At the r2SCAN+rVV10 level, CuHfS3Sn (space group Pmma, no. 51) shows a copper electric field gradient (Vzz) of -2.87 ×10²¹ V/m², a η of the EFG at Cu of 0.80, a magnitude of e²qQ/h at the Cu site of 15.3 MHz, a highest pure quadrupole resonance frequency of copper of 8.42 MHz, a hafnium electric field gradient (Vzz) of -7.16 ×10²¹ V/m² and a η of the EFG at Hf of 0.25. At the r2SCAN+rVV10 level, CuKSe3Th (space group Cmcm, no. 63) shows a potassium electric field gradient (Vzz) of 0.40 ×10²¹ V/m², a η of the EFG at K of 0.00, a magnitude of e²qQ/h at the K site of 0.589 MHz, a highest pure quadrupole resonance frequency of potassium of 0.295 MHz, a copper electric field gradient (Vzz) of -0.35 ×10²¹ V/m² and a η of the EFG at Cu of 0.60. According to r2SCAN+rVV10, Fr4PoSe (space group P4/mmm, no. 123) has a francium electric field gradient (Vzz) of 6.89 ×10²¹ V/m², a η of the EFG at Fr of 0.47, a polonium electric field gradient (Vzz) of 3.53 ×10²¹ V/m², a η of the EFG at Po of 0.00, a selenium electric field gradient (Vzz) of -0.72 ×10²¹ V/m² and a η of the EFG at Se of 0.00. At the r2SCAN level, Pd2PtCu2Au2 (space group C2/m) shows a palladium electric field gradient (Vzz) of 2.21 ×10²¹ V/m², a η of the EFG at Pd of 0.34, a magnitude of e²qQ/h at the Pd site of 35.3 MHz, a highest pure quadrupole resonance frequency of palladium of 10.4 MHz, a copper electric field gradient (Vzz) of -0.84 ×10²¹ V/m² and a η of the EFG at Cu of 0.74. According to r2SCAN, GaPd4Si3Y2 (space group P-4m2, no. 115) has an yttrium electric field gradient (Vzz) of 3.04 ×10²¹ V/m², a η of the EFG at Y of 0.39, a gallium electric field gradient (Vzz) of -5.09 ×10²¹ V/m², a η of the EFG at Ga of 0.00, a magnitude of e²qQ/h at the Ga site of 21.1 MHz and a highest pure quadrupole resonance frequency of gallium of 10.5 MHz. According to r2SCAN, Ag5Ba6Bi (space group Immm, no. 71) has a bismuth electric field gradient (Vzz) of -3.44 ×10²¹ V/m², a η of the EFG at Bi of 0.76, a magnitude of e²qQ/h at the Bi site of 35.1 MHz and a highest pure quadrupole resonance frequency of bismuth of 5.57 MHz. According to r2SCAN, As4HfNi3PdTi2 (space group Pm, no. 6) has a hafnium electric field gradient (Vzz) of -11.4 ×10²¹ V/m², a η of the EFG at Hf of 0.97, a magnitude of e²qQ/h at the Hf site of 925 MHz and a highest pure quadrupole resonance frequency of hafnium of 178 MHz. According to r2SCAN, Bi2MgZr6 (space group P-62m, no. 189) has a magnesium electric field gradient (Vzz) of -0.55 ×10²¹ V/m², a η of the EFG at Mg of 0.00, a magnitude of e²qQ/h at the Mg site of 2.65 MHz, a highest pure quadrupole resonance frequency of magnesium of 0.794 MHz, a bismuth electric field gradient (Vzz) of 12.5 ×10²¹ V/m² and a η of the EFG at Bi of 0.00. According to r2SCAN+rVV10, Cl8Cs3PbTl3 (space group R-3m, no. 166) has a lead electric field gradient (Vzz) of 0.88 ×10²¹ V/m² and a η of the EFG at Pb of 0.00. According to r2SCAN+U+rVV10, AgBr6MoRb (space group C2/c, no. 15) has a molybdenum electric field gradient (Vzz) of 2.03 ×10²¹ V/m², a η of the EFG at Mo of 0.14, a magnitude of e²qQ/h at the Mo site of 1.08 MHz and a highest pure quadrupole resonance frequency of molybdenum of 0.323 MHz. According to r2SCAN+rVV10, C12H17NS (space group P21) has a nitrogen electric field gradient (Vzz) of -9.88 ×10²¹ V/m², a η of the EFG at N of 0.20, a magnitude of e²qQ/h at the N site of 4.88 MHz, a highest pure quadrupole resonance frequency of nitrogen of 3.91 MHz, a sulfur electric field gradient (Vzz) of -24.9 ×10²¹ V/m² and a η of the EFG at S of 0.65. According to r2SCAN+rVV10, C7H5FeNO5 (space group P21/c) has a nitrogen electric field gradient (Vzz) of -7.06 ×10²¹ V/m², a η of the EFG at N of 0.12, a magnitude of e²qQ/h at the N site of 3.49 MHz, a highest pure quadrupole resonance frequency of nitrogen of 2.72 MHz, an iron electric field gradient (Vzz) of 13.2 ×10²¹ V/m² and a η of the EFG at Fe of 0.82.